Compound  Space group  Case  Method  Size of cubic forces relative to harmonic forces in per cent for classical thermal motion  Percent 4-phonon contribution to τ⁻¹ of heat-carrying phonons  Wigner coherence term as a percentage of total κ_L
Se4Y2Zn spinel  -  T = 600 K  r2SCAN+rVV10  29  17  12
Ba2Sb2Sr  P-3m1  T = 300 K  r2SCAN+rVV10  20  11  9
CaTiSiO5  C2/c  at 300 K  DFT-r2SCAN  13  14  24
Co3O12P3Sr  Imma  T = 600 K  r2SCAN+U  19  9  22